[r2SCAN+U] MnO2 in Pbcn: stiffness matrix element C11 = 308 GPa, stiffness matrix element C12 = 184 GPa, stiffness matrix element C13 = 138 GPa, stiffness matrix element C22 = 426 GPa, stiffness matrix element C23 = 122 GPa, stiffness matrix element C33 = 463 GPa
[r²SCAN] FeCo7 in Pmmm: stiffness matrix element C11 = 372 GPa, stiffness matrix element C12 = 183 GPa, stiffness matrix element C13 = 71.3 GPa, stiffness matrix element C22 = 263 GPa, stiffness matrix element C23 = 176 GPa, stiffness matrix element C33 = 372 GPa
[r2SCAN+U] Ni5ZrO4(BO3)2 in Pmc21: stiffness matrix element C44 = 91.6 GPa, stiffness matrix element C55 = 42.4 GPa, stiffness matrix element C66 = 50.5 GPa
[r2SCAN+rVV10] La6Sb5P in C2/m: stiffness matrix element C11 = 104 GPa, stiffness matrix element C12 = 31.1 GPa, stiffness matrix element C13 = 44.0 GPa, stiffness matrix element C22 = 104 GPa, stiffness matrix element C23 = 44.0 GPa, stiffness matrix element C33 = 90.7 GPa
[r²SCAN] δ-lanthanum metaborate: stiffness matrix element C44 = 91.5 GPa, stiffness matrix element C55 = 127 GPa, stiffness matrix element C66 = 88.6 GPa, stiffness matrix element C15 = 17.1 GPa, stiffness matrix element C25 = 3.5 GPa, stiffness matrix element C35 = -7.4 GPa
[r2SCAN+U and HSE06] Na2MnGeO4 in Pc: stiffness matrix element C11 = 98.7 GPa, stiffness matrix element C12 = 46.4 GPa, stiffness matrix element C13 = 59.1 GPa, stiffness matrix element C22 = 109 GPa, stiffness matrix element C23 = 70.6 GPa, stiffness matrix element C33 = 107 GPa
[r²SCAN] Fe2Ni3Ir5 in C2/m: stiffness matrix element C11 = 471 GPa, stiffness matrix element C12 = 213 GPa, stiffness matrix element C13 = 167 GPa, stiffness matrix element C22 = 375 GPa, stiffness matrix element C23 = 210 GPa, stiffness matrix element C33 = 432 GPa
[r²SCAN] SrZn(CO3)2 in R-3: stiffness matrix element C15 = -15.6 GPa
[r2SCAN+rVV10] lithium tetraiodoaluminate in I-4: stiffness matrix element C16 = -0.7 GPa
[r²SCAN] tetragonal chalcocite (copper(I) sulfide): stiffness matrix element C11 = 151 GPa, stiffness matrix element C12 = 90.3 GPa, stiffness matrix element C13 = 82.9 GPa, stiffness matrix element C33 = 121 GPa, stiffness matrix element C44 = 41.8 GPa, stiffness matrix element C66 = 25.9 GPa
[r2SCAN+rVV10] Rb4MgBr6 in R-3c: stiffness matrix element C11 = 28.1 GPa, stiffness matrix element C12 = 11.3 GPa, stiffness matrix element C13 = 9.7 GPa, stiffness matrix element C33 = 36.7 GPa, stiffness matrix element C44 = 10.9 GPa, stiffness matrix element C14 = -0.7 GPa
[r²SCAN] Sc4Ir5In in P4/mmm: stiffness matrix element C11 = 263 GPa, stiffness matrix element C12 = 161 GPa, stiffness matrix element C13 = 130 GPa, stiffness matrix element C33 = 294 GPa, stiffness matrix element C44 = 94.3 GPa, stiffness matrix element C66 = 100 GPa
[r²SCAN] YSn2Ge in P4/mmm: stiffness matrix element C11 = 90.8 GPa, stiffness matrix element C12 = 60.7 GPa, stiffness matrix element C13 = 57.6 GPa, stiffness matrix element C33 = 77.5 GPa, stiffness matrix element C44 = 24.3 GPa, stiffness matrix element C66 = 43.1 GPa
[r²SCAN] zinc tantalate in Imm2: stiffness matrix element C44 = 80.0 GPa, stiffness matrix element C55 = 76.7 GPa, stiffness matrix element C66 = 34.4 GPa
[r2SCAN+U] BaNiRu2O8 in C2/m: stiffness matrix element C11 = 55.5 GPa, stiffness matrix element C12 = 23.4 GPa, stiffness matrix element C13 = 19.8 GPa, stiffness matrix element C22 = 118 GPa, stiffness matrix element C23 = 47.8 GPa, stiffness matrix element C33 = 82.1 GPa
[r2SCAN+U] CoRuF6 in R-3: stiffness matrix element C11 = 55.3 GPa, stiffness matrix element C12 = 9.7 GPa, stiffness matrix element C13 = 33.1 GPa, stiffness matrix element C33 = 87.1 GPa, stiffness matrix element C44 = 40.3 GPa, stiffness matrix element C14 = -17.0 GPa